Simulation summary

At the r2SCAN+rVV10 level, AcPtSn [I41md] shows a unit cell volume (Z = 4) of 330.5 Å³.
At the DFT (LDA) level, La₂O₆RuV [P4/mmm] (remark: not the ground state; doubtful) shows a unit cell volume (10 atoms) of 114.6 Å³.
According to DFT-r2SCAN, Y4O4Se3 [Amm2] has a unit-cell volume (Z = 2) of 396.2 Å³.
At the r2SCAN+rVV10 level, Cl₄Sn [P2₁/c] shows a cell volume of 596.4 Å³ and a number of atoms in the cell of 20.
At the DFT-r2SCAN level, Bi₆NaZn [P6/mmm] shows a unit cell volume of 247.0 Å³ and a number of atoms in the cell of 8.
According to DFT (LDA), PbTe [Cmcm] has a volume of the unit cell (Z = 4) of 267.9 Å³.
According to DFT-r2SCAN, C₃GeNb₄ [P6₃/mmc] has a unit cell volume of 204.9 Å³ and a number of atoms in the cell of 16.
At the DFT-r2SCAN level, CaLa₃N₂Ni₂ [Amm2] shows a unit cell volume (16 atoms) of 321.4 Å³.
According to PET-OMat-S (machine-learned potential), BaSiZn [P6₃/mmc] has a unit-cell volume (6 atoms) of 164.2 Å³.
According to DFT-r2SCAN, AuCo₃La₃ [P2₁/m] has a volume of the unit cell of 336.6 Å³ and a number of formula units Z of 2.
According to DFT-r2SCAN, Re5RuB2 [Cm] has a unit cell volume of 196.0 Å³, a number of formula units Z of 2 and a volume per atom of 12.25 Å³.
According to DFT-r2SCAN, BiCLa₃ [Pnma] has a unit-cell volume (20 atoms) of 573.2 Å³ and a volume per atom of 28.66 Å³.